{"compound": "Cr20KS32", "space_group": "No. 8", "method": "r2SCAN meta-GGA", "mass per unit volume [g/cm³]": 3.20, "decomposition energy (negative if stable) [meV atom⁻¹]": 50, "atomisation energy per atom [eV atom⁻¹]": 4.11, "DOS at the Fermi level [per eV per atom]": 0.32}
{"compound": "Mg2FeO2(BO3)", "space_group": "Pbam", "method": "r²SCAN+U", "mass per unit volume [g/cm³]": 3.78, "decomposition energy (negative if stable) [meV atom⁻¹]": -4, "experiment": "density 3.6 g/cm³ (ludwigite)"}
{"compound": "Sn3Au4MgSr2", "space_group": "No. 115", "method": "r2SCAN meta-GGA", "mass per unit volume [g/cm³]": 9.06}
{"compound": "In2Zr", "space_group": "No. 141", "method": "r2SCAN meta-GGA", "mass per unit volume [g/cm³]": 8.02, "decomposition energy (negative if stable) [meV atom⁻¹]": -13, "atomisation energy per atom [eV atom⁻¹]": 3.90, "DOS at the Fermi level [per eV per atom]": 0.32}
{"compound": "Mg2B", "space_group": "P-3m1", "method": "r2SCAN meta-GGA", "mass per unit volume [g/cm³]": 2.08, "decomposition energy (negative if stable) [meV atom⁻¹]": 22, "atomisation energy per atom [eV atom⁻¹]": 3.27, "DOS at the Fermi level [per eV per atom]": 0.26}
{"compound": "rocksalt gallium telluride", "system": "ε_[110] = +0.5%, uniaxial", "method": "r2SCAN meta-GGA", "mass per unit volume [g/cm³]": 6.501, "mean nearest-neighbour distance [Å]": 2.925, "shortest Ga–X distance (X in the first shell) [Å]": 2.925, "maximum distance from Ga to its first-shell neighbors [Å]": 2.935, "mean ε_trans [%]": -0.167, "experiment": "unstrained GaTe (monoclinic, C2/m): density 5.44 g/cm³"}
{"compound": "Al3FeY2", "space_group": "No. 166", "method": "r2SCAN meta-GGA", "mass per unit volume [g/cm³]": 4.48}
{"compound": "CuCoBa2N", "space_group": "No. 123", "method": "r2SCAN meta-GGA", "mass per unit volume [g/cm³]": 5.968, "mean nearest-neighbour distance [Å]": 2.514, "unit-cell parameter a [Å]": 5.708, "c-axis length [Å]": 3.511, "average of the 10 shortest interatomic distances from the Cu site [Å]": 3.383}
{"compound": "Pr3O4I", "space_group": "Cmcm", "method": "r2SCAN meta-GGA", "mass per unit volume [g/cm³]": 6.11, "decomposition energy (negative if stable) [meV atom⁻¹]": -9}
{"compound": "RuBi2O6", "space_group": "No. 136", "method": "r2SCAN meta-GGA", "mass per unit volume [g/cm³]": 8.20, "decomposition energy (negative if stable) [meV atom⁻¹]": 67, "atomisation energy per atom [eV atom⁻¹]": 4.20, "DOS at the Fermi level [per eV per atom]": 0.21}
{"compound": "amorphous Ta–Nb–O (26.3 at.% Ta, 2.3 at.% Nb and 71.4 at.% O)", "method": "r²SCAN+rVV10", "remark": "a learned potential made the glass", "mass density ρ_m [g/cm³]": 7.076, "elastic modulus (E) [GPa]": 85.849, "average coordination number of the cations": 5.643, "bond length averaged over all bonds [Å]": 1.957, "formation energy relative to the pure elements [eV atom⁻¹]": -3.006}
{"compound": "Al2Ir", "space_group": "Pmmm", "method": "r2SCAN meta-GGA", "mass per unit volume [g/cm³]": 9.629, "average of the 12 shortest interatomic distances from the Ir site [Å]": 2.720}
{"compound": "Hf2Sc2Li2N5", "space_group": "No. 164", "method": "r2SCAN meta-GGA", "mass per unit volume [g/cm³]": 7.47, "decomposition energy (negative if stable) [meV atom⁻¹]": 14, "atomisation energy per atom [eV atom⁻¹]": 6.14, "DOS at the Fermi level [per eV per atom]": 0.15}
{"compound": "AlPO4 (aluminum phosphate)", "space_group": "No. 62", "method": "r2SCAN meta-GGA", "mass per unit volume [g/cm³]": 3.33, "decomposition energy (negative if stable) [meV atom⁻¹]": 66, "atomisation energy per atom [eV atom⁻¹]": 5.85, "experiment": "AlPO4 (berlinite, P3121): density 2.62 g/cm³ (calculated from X-ray cell)"}
{"compound": "ZnSnSb2 (zinc tin antimonide)", "space_group": "No. 10", "method": "r²SCAN+rVV10", "mass per unit volume [g/cm³]": 5.55, "atomisation energy per atom [eV atom⁻¹]": 2.69, "DOS at the Fermi level [per eV per atom]": 0.03, "experiment": "ZnSnSb2 (phase not stated): density 5.67 g/cm³ (298 K, X-ray)"}
{"compound": "amorphous Si–Ca–O–N (29 at.% Si, 11.3 at.% Ca, 40.6 at.% O and 19.1 at.% N)", "method": "r²SCAN+rVV10", "remark": "a learned potential made the glass", "dens. [g/cm³]": 2.75}
{"compound": "TaScBC", "space_group": "No. 63", "method": "r2SCAN meta-GGA", "mass per unit volume [g/cm³]": 8.41, "atomisation energy per atom [eV atom⁻¹]": 7.14, "DOS at the Fermi level [per eV per atom]": 0.327}
{"compound": "ZnP", "space_group": "No. 61", "system": "spin polarization neglected", "method": "r²SCAN+rVV10", "mass per unit volume [g/cm³]": 4.71, "atomisation energy per atom [eV atom⁻¹]": 2.86}
{"compound": "AcNaS2", "space_group": "No. 166", "method": "r2SCAN meta-GGA", "mass per unit volume [g/cm³]": 4.75, "decomposition energy (negative if stable) [meV atom⁻¹]": 8, "atomisation energy per atom [eV atom⁻¹]": 4.73}
{"compound": "amorphous Ti–Nb–Ta–O (13.1 at.% Ti, 11 at.% Nb, 6.4 at.% Ta and 69.6 at.% O)", "method": "r²SCAN+rVV10", "remark": "a learned potential made the glass", "mass density ρ_m [g/cm³]": 5.075, "elastic modulus (E) [GPa]": 103.189, "average coordination number of the cations": 5.724, "bond length averaged over all bonds [Å]": 1.961, "formation energy relative to the pure elements [eV atom⁻¹]": -3.062}
{"compound": "MoV2", "space_group": "No. 69", "method": "r2SCAN meta-GGA", "mass per unit volume [g/cm³]": 7.81, "decomposition energy (negative if stable) [meV atom⁻¹]": 34, "atomisation energy per atom [eV atom⁻¹]": 5.06, "DOS at the Fermi level [per eV per atom]": 1.04}
{"compound": "C14 Laves phase Ru2Tm", "system": "spin polarization neglected", "method": "r2SCAN meta-GGA", "mass per unit volume [g/cm³]": 11.98, "DOS at the Fermi level [per eV per atom]": 1.047}
{"compound": "Ag3Hg2In3Se8", "space_group": "P-4", "method": "r2SCAN meta-GGA", "mass per unit volume [g/cm³]": 6.210, "mean nearest-neighbour distance [Å]": 2.626, "unit-cell parameter a [Å]": 6.156, "c-axis length [Å]": 12.00, "average distance d_avg from Se to the 4 nearest atoms [Å]": 2.644}
{"compound": "LuBa2O3Br", "space_group": "No. 129", "method": "r2SCAN meta-GGA", "mass per unit volume [g/cm³]": 6.611, "mean nearest-neighbour distance [Å]": 2.443, "unit-cell parameter a [Å]": 4.352, "c-axis length [Å]": 15.32, "average of the 5 shortest interatomic distances from the Lu site [Å]": 2.176}
{"compound": "GaCuHf", "space_group": "No. 194", "method": "r2SCAN meta-GGA", "mass per unit volume [g/cm³]": 10.81, "decomposition energy (negative if stable) [meV atom⁻¹]": 44, "atomisation energy per atom [eV atom⁻¹]": 4.79, "DOS at the Fermi level [per eV per atom]": 0.63}
{"compound": "Ru4WTi3", "space_group": "No. 123", "method": "r2SCAN meta-GGA", "mass per unit volume [g/cm³]": 10.50, "mean nearest-neighbour distance [Å]": 2.645, "unit-cell parameter a [Å]": 3.038, "c-axis length [Å]": 12.54, "average of the 8 shortest interatomic distances from the W site [Å]": 2.729}
{"compound": "Sn7AuSr8O24", "space_group": "No. 2", "method": "r²SCANh", "mass per unit volume [g/cm³]": 6.66, "decomposition energy (negative if stable) [meV atom⁻¹]": 49}
{"compound": "WZrO4", "space_group": "No. 113", "method": "r2SCAN meta-GGA", "mass per unit volume [g/cm³]": 7.79, "decomposition energy (negative if stable) [meV atom⁻¹]": 65, "atomisation energy per atom [eV atom⁻¹]": 7.03, "DOS at the Fermi level [per eV per atom]": 0.06}
{"compound": "double perovskite TaScSr2O6", "space_group": "No. 14", "method": "r2SCAN meta-GGA", "mass per unit volume [g/cm³]": 6.30, "decomposition energy (negative if stable) [meV atom⁻¹]": -76, "atomisation energy per atom [eV atom⁻¹]": 6.76}
{"compound": "amorphous Si–Al–La–O–N (27.4 at.% Si, 7.5 at.% Al, 6.6 at.% La, 24 at.% O and 34.6 at.% N)", "method": "r²SCAN+rVV10", "remark": "a learned potential made the glass", "mass density ρ_m [g/cm³]": 3.683, "elastic modulus (E) [GPa]": 150.205, "average coordination number of the cations": 4.539, "bond length averaged over all bonds [Å]": 1.955, "formation energy relative to the pure elements [eV atom⁻¹]": -1.991}
{"compound": "Hf3Se2", "space_group": "No. 139", "method": "vdW-DF-cx", "mass per unit volume [g/cm³]": 11.25, "decomposition energy (negative if stable) [meV atom⁻¹]": 45, "DOS at the Fermi level [per eV per atom]": 0.34}
{"compound": "Bi2GeTe4", "space_group": "No. 166", "method": "r²SCAN+rVV10", "mass per unit volume [g/cm³]": 7.31, "decomposition energy (negative if stable) [meV atom⁻¹]": 22, "atomisation energy per atom [eV atom⁻¹]": 2.93, "experiment": "density 7.512 g/cm³ (trigonal, calculated from X-ray cell)"}